Calculated properties

tetragonal Sr4BiSbO (No. 107), temp. 300 K by r²SCAN+rVV10 → median phonon group velocity (heat-carrying modes, minimum-κ direction) 1.7 km s⁻¹, κ-weighted median phonon lifetime for transport along the least conductive direction 31 ps
rhombohedral Ca2LaNbO6 (No. 146), hydrogen interstitial defect by r²SCAN with HSE06 band edges → (+/-) CTL above the VBM 3.85 eV, (+/-) CTL below the CBM 1.47 eV
rhombohedral AgAu3Zn4 (No. 166) by r²SCAN → hyperbolic spectral bandwidth Δ(ħω) 0.00 eV, mean ε2 over 800–2500 nm (interband only, no Drude term) 21
delta-WN by revTPSS → DOS within ~0.4 eV of EF 0.541 states/eV per atom
MgPdPt6 (P4/mmm) by r²SCAN → interband contribution to ε2 at 3 eV 11, interband contribution to ε2 at 5 eV 4.4
Ir(110) on top of RuO2(100), lattice match 2 by r²SCAN+rVV10 → work of separation W_sep 2.87 J/m2, shortest distance across the interface 1.96 Å, contact potential difference -0.742 eV
Sr5CrN5 (C2/m) by r²SCAN+rVV10 → κL along the highest-κ direction at 300 K (r2SCAN, BTE) 4.90 W/m·K
tetragonal Rb3SF (No. 127) by r²SCAN+rVV10 → DOS effective mass md* of the conduction band 0.33 m₀, NC (300 K) 4.8e+18 per cm³, energy separation between the two lowest conduction bands 1.28 eV, effective mass of a hole (m*h) 3.3 m₀, mh* (DOS) 6.2 m₀, valence band effective density of states Nv at 300 K 3.9e+20 per cm³
monoclinic CuNiV4O12 (No. 5) by r²SCAN+U → mean atomic spin moment of copper including its induced spin density 1 Bohr magnetons, mean atomic spin moment of nickel including its induced spin density 2 Bohr magnetons
ferroelectric orthorhombic HfO2(110)/cubic ZrO2(110) by r²SCAN+rVV10 with HSE06 band edges → ΔEv (HfO2 relative to ZrO2) -0.26 eV, ΔEc (HfO2 relative to ZrO2) 0.78 eV
monoclinic Pd4Ag2Au3 (No. 12) by r²SCAN → incompressibility 154 GPa
tetragonal CeAu4Cd2 (No. 139), (110) face, outermost layer a half-occupied layer of Au, subsurface CeAu2 by r²SCAN → work function Φ 4.1 eV
trigonal LiBaScF6 (No. 163) by r²SCAN → E_hull 39 meV atom⁻¹, cohesive energy (E_coh) 5.43 eV per atom, ρ_calc 3.63 g/cc
CaPtO3 (Cmcm), (130) surface by band alignment in G0W0 (on r²SCAN's bands) → surface G0W0 ionization potential 5.34 eV, electron affinity χ of the lowest-energy surface from G_0W_0 2.28 eV
triclinic NiS2O7 (No. 2) by PBEsol+DMFT → largest paramagnetic-state d-shell local moment at long times 1.872 Bohr magnetons, maximum equal-time d-shell moment 1.907 Bohr magnetons
hexagonal ScNi2Sn (No. 194) by r²SCAN → mean net atomic charge of Sc from Bader analysis 1.59 e, mean net atomic charge of Ni from Bader analysis -0.77 e, mean net atomic charge of Sn from Bader analysis -0.05 e